Simulation summary

When Sc8C2O (C2/m) is calculated with DFT-r2SCAN, the closest atom–atom distance is 2.207 Å.